DFT results

BaPdO3 (P6322) was studied in LDA (remark: doubtful: it includes the strain energy of another functional's geometry), where its formation energy equals -1.7 eV/atom.
Au1 Ca4 Cu3 (#25) was studied in r²SCAN, where its total DOS at the Fermi energy calculated with SOC equals 0.51 per eV per atom.